DFT results

[PET-MAD-S 1.6 (machine-learned potential)] KSrHgAs [No. 216]: unit cell volume (16 atoms) = 476.2 Å³, volume per atom = 29.76 Å³
[r²SCAN+D4] 3R-MoS2 [R3m]: cell volume V (hexagonal axes) = 163.1 Å³, number of atoms in the cell = 9
[r2SCAN meta-GGA] CuGe2P3 [Cc]: volume of the unit cell = 458.7 Å³, number of formula units Z = 4, volume per atom = 19.11 Å³
[DFT-LDA] Ca₂Pt₃Cu [No. 166]: unit cell volume (hexagonal axes) = 310.4 Å³, number of atoms in the cell = 18, volume per atom = 17.24 Å³
[r2SCAN meta-GGA] Sr2MgSbO6 [R-3]: cell volume V (hexagonal axes) = 382.5 Å³, number of atoms in the cell = 30, volume per atom = 12.75 Å³
[r2SCAN meta-GGA] Ba₂SH₂ [No. 139]: unit-cell volume (Z = 2) = 228.5 Å³
[DFT-LDA] K₂SnBr₄ [No. 12]: unit cell volume (Z = 2) = 442.0 Å³
[r2SCAN meta-GGA] Al₄N₃P [No. 38]: unit-cell volume (Z = 2) = 201.7 Å³